{"compound": "K2CrNpSe4", "space_group": "P2/m", "method": "r2SCAN+rVV10", "Cr-3d N(EF) per eV per Cr atom": 0.61, "Np-6d N(EF) per eV per Np atom": 0.097, "Np-5f N(EF) per eV per Np atom": 0.57, "Se-4p N(EF) per eV per Se atom": 0.12}
{"compound": "LaCuGe3", "space_group": "P2/m", "method": "r²SCAN", "La-5d N(EF) per eV per La atom": 0.28, "La-4f N(EF) per eV per La atom": 0.079, "Cu-3d N(EF) per eV per Cu atom": 0.064, "Ge-4s N(EF) per eV per Ge atom": 0.040, "Ge-4p N(EF) per eV per Ge atom": 0.16}
{"compound": "AgNiPdF6", "space_group": "P4_2nm", "method": "r2SCAN+U", "Ag-4d N(EF) per eV per Ag atom": 0.51, "Ni-3d N(EF) per eV per Ni atom": 0.028, "Pd-4d N(EF) per eV per Pd atom": 0.46, "F-2p N(EF) per eV per F atom": 0.096}
{"compound": "ZnPdRh2O6", "space_group": "Cmmm", "method": "r²SCAN", "Zn-3d N(EF) per eV per Zn atom": 0.027, "Pd-4d N(EF) per eV per Pd atom": 0.50, "Rh-4d N(EF) per eV per Rh atom": 1.20, "O-2p N(EF) per eV per O atom": 0.32}
{"compound": "Ca3AgAu", "space_group": "Pm", "method": "r²SCAN", "Ca-3d N(EF) per eV per Ca atom": 0.50, "Ag-4d N(EF) per eV per Ag atom": 0.021, "Au-5d N(EF) per eV per Au atom": 0.030}
{"compound": "TiNiRuRh", "space_group": "Pmmm", "method": "r²SCAN", "Ti-3d N(EF) per eV per Ti atom": 0.59, "Ni-3d N(EF) per eV per Ni atom": 0.56, "Ru-4d N(EF) per eV per Ru atom": 1.25, "Rh-4d N(EF) per eV per Rh atom": 0.62}
{"compound": "BaCaAg2Bi2", "space_group": "P-3m1", "method": "r2SCAN+rVV10", "Ba-5d N(EF) per eV per Ba atom": 0.017, "Ca-3d N(EF) per eV per Ca atom": 0.016, "Ag-4d N(EF) per eV per Ag atom": 0.003, "Bi-6s N(EF) per eV per Bi atom": 0.003, "Bi-6p N(EF) per eV per Bi atom": 0.013}
{"compound": "Nb2MoRh9", "space_group": "P4/mmm", "method": "r²SCAN", "Nb-4d N(EF) per eV per Nb atom": 0.27, "Mo-4d N(EF) per eV per Mo atom": 0.52, "Rh-4d N(EF) per eV per Rh atom": 0.55}
{"compound": "MgZr6Zn", "space_group": "Pm-3", "method": "r²SCAN", "Zr-4d N(EF) per eV per Zr atom": 1.27, "Zn-3d N(EF) per eV per Zn atom": 0.014}
{"compound": "Ba3PdZn3", "space_group": "C2/m", "method": "r²SCAN", "Ba-5d N(EF) per eV per Ba atom": 0.90, "Pd-4d N(EF) per eV per Pd atom": 0.11, "Zn-3d N(EF) per eV per Zn atom": 0.005}
{"compound": "PuMgRuRh", "space_group": "F-43m", "method": "r²SCAN", "Pu-6d N(EF) per eV per Pu atom": 0.35, "Pu-5f N(EF) per eV per Pu atom": 3.34, "Ru-4d N(EF) per eV per Ru atom": 0.65, "Rh-4d N(EF) per eV per Rh atom": 0.44}
{"compound": "CuIr5S8", "space_group": "F-43m", "method": "r²SCAN", "Cu-3d N(EF) per eV per Cu atom": 0.24, "Ir-5d N(EF) per eV per Ir atom": 0.49, "S-3p N(EF) per eV per S atom": 0.32}
{"compound": "ZrIrIn2", "space_group": "Cmcm", "method": "r²SCAN", "Zr-4d N(EF) per eV per Zr atom": 0.41, "Ir-5d N(EF) per eV per Ir atom": 0.15, "In-5s N(EF) per eV per In atom": 0.015, "In-5p N(EF) per eV per In atom": 0.12}
{"compound": "YCuSi3", "space_group": "P2/m", "method": "r²SCAN", "Y-4d N(EF) per eV per Y atom": 0.21, "Cu-3d N(EF) per eV per Cu atom": 0.045, "Si-3p N(EF) per eV per Si atom": 0.12}
{"compound": "V3IrPt2", "space_group": "Imma", "method": "r²SCAN", "V-3d N(EF) per eV per V atom": 0.89, "Ir-5d N(EF) per eV per Ir atom": 0.24, "Pt-5d N(EF) per eV per Pt atom": 0.16}
{"compound": "La6BiAs2Se3", "space_group": "C2/m", "method": "r2SCAN+rVV10", "La-5d N(EF) per eV per La atom": 0.58, "La-4f N(EF) per eV per La atom": 0.11, "Bi-6s N(EF) per eV per Bi atom": 0.002, "Bi-6p N(EF) per eV per Bi atom": 0.11, "As-4s N(EF) per eV per As atom": 0.001, "As-4p N(EF) per eV per As atom": 0.059}
{"compound": "Ti2Mn3Al", "space_group": "P6_3/mmc", "method": "r²SCAN", "Ti-3d N(EF) per eV per Ti atom": 1.05, "Mn-3d N(EF) per eV per Mn atom": 0.55, "Al-3p N(EF) per eV per Al atom": 0.25}
{"compound": "Ba2AgO2Cl2", "space_group": "I4/mmm", "method": "r²SCAN", "Ag-4d N(EF) per eV per Ag atom": 0.26, "Ba-5d N(EF) per eV per Ba atom": 0.006, "O-2p N(EF) per eV per O atom": 0.16, "Cl-3p N(EF) per eV per Cl atom": 0.008}
{"compound": "Sr2Ag3Zn4Al", "space_group": "P-4m2", "method": "r²SCAN", "Sr-4d N(EF) per eV per Sr atom": 0.86, "Ag-4d N(EF) per eV per Ag atom": 0.047, "Zn-3d N(EF) per eV per Zn atom": 0.007, "Al-3p N(EF) per eV per Al atom": 0.74}
{"compound": "EuAu", "space_group": "Pnma", "method": "r²SCAN", "Eu-5d N(EF) per eV per Eu atom": 0.66, "Eu-4f N(EF) per eV per Eu atom": 0.38, "Au-5d N(EF) per eV per Au atom": 0.040}
{"compound": "Ti4C2SbSe", "space_group": "P-6m2", "method": "r²SCAN", "Ti-3d N(EF) per eV per Ti atom": 0.72, "C-2p N(EF) per eV per C atom": 0.052, "Sb-5s N(EF) per eV per Sb atom": 0.020, "Sb-5p N(EF) per eV per Sb atom": 0.46, "Se-4p N(EF) per eV per Se atom": 0.045}
{"compound": "Mn2NiRh5B2", "space_group": "P4/mbm", "method": "r²SCAN", "Mn-3d N(EF) per eV per Mn atom": 0.15, "Ni-3d N(EF) per eV per Ni atom": 1.05, "Rh-4d N(EF) per eV per Rh atom": 0.50, "B-2p N(EF) per eV per B atom": 0.12}
{"compound": "YCo2B2", "space_group": "C2/c", "method": "r²SCAN", "Y-4d N(EF) per eV per Y atom": 0.18, "Co-3d N(EF) per eV per Co atom": 0.35, "B-2p N(EF) per eV per B atom": 0.11}
{"compound": "Ca2ZnRhO5", "space_group": "Cmc2_1", "method": "r²SCAN", "Ca-3d N(EF) per eV per Ca atom": 0.010, "Zn-3d N(EF) per eV per Zn atom": 0.039, "Rh-4d N(EF) per eV per Rh atom": 0.69, "O-2p N(EF) per eV per O atom": 0.13}